hybrid DFT (HSE06) gives cubic BaNiO3 [#201] a calculated band gap of 1.99 eV.

DFT (r2SCAN) gives monoclinic intermetallic Ti<sub>4</sub>RhIr [C2/m] a calculated band gap of 0.00 eV.

MS2 predicts that cubic intermetallic TaIrTiAl [F-43m] (remark: not the ground state) has a calculated band gap of 0.00 eV.

r2SCAN0 predicts that monoclinic sodium lanthanum yttrium selenide (Na<sub>2</sub>LaYSe<sub>4</sub>) [P2/m] has a calculated band gap of 3.78 eV.

hybrid DFT (HSE06) predicts that C6H12Cl2MnN4O2 [P21/c] has a calculated band gap of 5.01 eV.

DFT (r2SCAN) predicts that cubic intermetallic Sr<sub>8</sub>Al<sub>7</sub> [P2<sub>1</sub>3] has a calculated band gap of 0.00 eV.

DFT (r2SCAN) predicts that tetragonal ordered Ba<sub>0.5</sub>Sr<sub>0.25</sub>Ca<sub>0.25</sub> [P4mm] has a calculated band gap of 0.00 eV.

DFT (r2SCAN) predicts that monoclinic intermetallic FePd<sub>8</sub>Cu<sub>2</sub> [C2/m] (+2% biaxial strain in the (001) plane, other dimensions held) has a calculated band gap of 0.00 eV.

hybrid DFT (HSE06) predicts that rhombohedral barium manganese titanium oxide (Ba<sub>2</sub>MnTiO<sub>6</sub>) [R-3m] has a calculated band gap of 3.00 eV.

HSEsol predicts that tetragonal lanthanum silver fluoride (LaAgF<sub>4</sub>) [P4/mmm] has a calculated band gap of 4.72 eV.

hybrid DFT (HSE06) gives Rb2CuAuF6 [I4/mmm] a calculated band gap of 2.51 eV.

r2SCAN+U predicts that monoclinic thallium silver plutonium chloride (Tl<sub>2</sub>AgPuCl<sub>6</sub>) [P2<sub>1</sub>/c] has a calculated band gap of 1.99 eV.

hybrid DFT (HSE06) predicts that trigonal Ce2UP3 [P-3m1] has a calculated band gap of 0.00 eV.

hybrid DFT (HSE06) predicts that cubic iron titanium telluride (FeTiTe) [F-43m] has a calculated band gap of 2.03 eV.

hybrid DFT (HSE06) predicts that C13H20BrNO4 [P-1] has a calculated band gap of 4.81 eV.

hybrid DFT (HSE06) gives monoclinic cesium rubidium thallium fluoride (CsRb<sub>2</sub>Tl<sub>3</sub>F<sub>6</sub>) [C2/m] a calculated band gap of 4.59 eV.

DFT (r2SCAN) gives rhombohedral intermetallic Mg<sub>6</sub>In<sub>12</sub>Ga [R-3] a calculated band gap of 0.00 eV.

hybrid DFT (HSE06) gives LiFePtO4 [Imma] a calculated band gap of 2.72 eV.

hybrid DFT (HSE06) predicts that rhombohedral cesium rubidium zinc arsenide (Cs<sub>2</sub>Rb<sub>2</sub>ZnAs<sub>2</sub>) [R-3m] has a calculated band gap of 1.26 eV.

hybrid DFT (HSE06) gives cubic intermetallic PdAl<sub>2</sub> [Fm-3m] (+3.6% biaxial strain in the (001) plane, other dimensions held) a calculated band gap of 0.00 eV.

When Tl3PS4 (Pnma) is measured, the band gap is 2.2 eV (from P K emission and absorption edges, error 0.3 eV, X-ray emission and absorption). HSE06 with spin-orbit coupling gives orthorhombic Tl<sub>3</sub>PS<sub>4</sub> [Pnma] (on the r2SCAN+rVV10 structure) a calculated band gap of 2.42 eV.

hybrid DFT (HSE06) predicts that tetragonal Cu<sub>2</sub>FeSiS<sub>4</sub> [I-42m] has a calculated band gap of 2.48 eV.

hybrid DFT (HSE06) gives monoclinic AgPSe<sub>3</sub> [C2/m] a calculated band gap of 1.55 eV.

hybrid DFT (HSE06) gives tetragonal intermetallic TiTa<sub>2</sub>Nb<sub>3</sub> [P4/mmm] (on the lattice of TiTa2Mo3) a calculated band gap of 0.00 eV.